DFT results

Within PBEsol, Rb<sub>2</sub>GeClBr<sub>3</sub> (#71) is found to have a conventional cell volume (14 atoms) of 475.8 Å³.